* C6H24F6N2O2Sn (space group C2/m), 119Sn Mössbauer spectrum: r2SCAN+rVV10 isomer shift against CaSnO3 or SnO2 (Sn) -0.26 mm/s, quadrupole splitting (Sn) 0.26 mm/s, field gradient Vzz (Sn) -3.12 ×10²¹ V/m², field gradient's asymmetry (Sn) 0.05
* Hf6Sn2B (space group P-62m), 119Sn Mössbauer spectrum: r²SCAN isomer shift against CaSnO3 or SnO2 (Sn) 1.64 mm/s, quadrupole splitting (Sn) -0.78 mm/s, field gradient Vzz (Sn) 9.43 ×10²¹ V/m², field gradient's asymmetry (Sn) 0.00